Computed values

Task: estimate the r2SCAN+SOC result for ZrCrSi4C6 (No. 25) (remark: another spin order may be lower).
Answer: total magnetic moment 1.91 μB/formula unit

Q: What does r2SCAN+U give for MgMo3O6 (No. 7)?
A: The total magnetic moment is 0.00 μB/formula unit.

Task: estimate the optB88-vdW result for VReS3Se (No. 156) (remark: another spin order may be lower).
Answer: total magnetic moment 1.05 μB/formula unit

Q: What does r2SCAN+rVV10 give for InZrI6 (No. 5)?
A: The total magnetic moment is 0.00 μB/formula unit.

Q: What does rVV10 give for MnNiAl2 (No. 123)?
A: The total magnetic moment is 0.91 μB/formula unit.

Task: estimate the HSE06 result for monoclinic Ga2S3.
Answer: total magnetic moment 0.00 μB/formula unit

Q: What does PBEsol give for Ru3Co2Ni (No. 164) (remark: another spin order may be lower)?
A: The total magnetic moment is 2.95 μB/formula unit.

Task: estimate the r2SCAN+rVV10 result for La2CuInSe3S2 (No. 36).
Answer: total magnetic moment 0.00 μB/formula unit

Task: estimate the r2SCAN result for KCu7S4 (No. 1).
Answer: total magnetic moment 0.00 μB/formula unit

Q: What does r2SCAN+rVV10 give for GeNb2O7 (P21/c)?
A: The total magnetic moment is 0.00 μB/formula unit.

Q: What does HSE06 give for RaGe4O9 (No. 150)?
A: The total magnetic moment is 0.00 μB/formula unit.

Task: estimate the r2SCAN result for Ta2CuGa3 (No. 194).
Answer: total magnetic moment 0.00 μB/formula unit

Q: What does vdW-DF3-opt2 give for Ta2NbTe6 (No. 162)?
A: The total magnetic moment is 0.00 μB/formula unit.

Q: What does r2SCAN give for Y2WO6 (No. 13)?
A: The total magnetic moment is 0.00 μB/formula unit.

Task: estimate the PBE result for Fe3Co2Mn (No. 164).
Answer: total magnetic moment 13.02 μB/formula unit

Q: What does r2SCAN+rVV10 give for Rb2AgSbCl6 (No. 14)?
A: The total magnetic moment is 0.00 μB/formula unit.

Task: estimate the PBEsol result for Fe2Ni (No. 164).
Answer: total magnetic moment 5.74 μB/formula unit

Q: What does HSE06 give for GdAlO3 perovskite (Pnma)?
A: The total magnetic moment is 0.00 μB/formula unit.

Task: estimate the BLYP result for Cr3Rh13 (No. 38) (remark: other calculations of this phase find no net moment).
Answer: total magnetic moment 3.02 μB/formula unit

Task: estimate the r2SCAN result for Ag8Ru8O27 (No. 1) (remark: the magnetic order is undecided).
Answer: total magnetic moment 3.9 μB/formula unit

Task: estimate the r2SCAN result for HfTe (No. 187).
Answer: total magnetic moment 0.00 μB/formula unit

Q: What does r2SCAN give for CaPdO3 (No. 63)?
A: The total magnetic moment is 0.00 μB/formula unit.

Q: What does r2SCAN give for CsInH4 (No. 123)?
A: The total magnetic moment is 0.00 μB/formula unit.

Task: estimate the MGGAC result for VSnGe (No. 153) (remark: another spin order may be lower).
Answer: total magnetic moment 1.00 μB/formula unit

Task: estimate the r2SCAN+rVV10 result for enargite-type Cu3PS4.
Answer: total magnetic moment 0.00 μB/formula unit

Q: What does r2SCAN+rVV10 give for orthorhombic FeSe (Cmme)?
A: The total magnetic moment is 0.00 μB/formula unit.

Task: estimate the PBEsol result for YZr4Mn5 (No. 123) (remark: another spin order may be lower).
Answer: total magnetic moment 4.73 μB/formula unit

Task: estimate the r2SCAN+D4 result for As4S7 (P1).
Answer: total magnetic moment 0.00 μB/formula unit

Q: What does PBE give for kotulskite (PdTe) (P63/mmc)?
A: The total magnetic moment is 0.00 μB/formula unit.

Task: estimate the r2SCAN result for ZnZrTa2O8 (No. 3).
Answer: total magnetic moment 0.00 μB/formula unit

Q: What does r2SCAN give for NaNbO3 (P63/m)?
A: The total magnetic moment is 0.00 μB/formula unit.

Task: estimate the r2SCAN+U result for RaNpO3 (No. 74).
Answer: total magnetic moment 0.00 μB/formula unit